| Compound | Symmetry | Theory | Result |
|---|---|---|---|
| PtC₁₀N₂H₈Br₂Cl₂ | P1̄ | r²SCAN+rVV10 | conduction-band effective mass at 20° from [11̄0] 3.4 mₑ; electron effective mass at 16° from the a axis 5.0 mₑ; conduction-band effective mass at 18° from [11̄1̄] 7.5 mₑ |
| Na₄Y₃USe₈ | R3̄m | r²SCAN+rVV10 | in-plane (ab) electron effective mass 0.50 mₑ; electron effective mass along the c axis 0.74 mₑ |